Computed values

Formula; Space group; Theory; Remark; Result
trigonal MnCdZnO3; P-3m1; LDA; not the ground state; total spin moment per formula unit 4.95 μB
trigonal Th2AsON; P3m1; HSE06; -; net moment 0.00 μB/formula unit